Calculated properties

- Sn₇S₂SeTe₄ (space group R3m, no. 160): DFT-r2SCAN (remark: doubtful: the result may have an error that comes from the set-up or the analysis) mean first-shell distance ⟨R⟩ for the Sn site 3.100 Å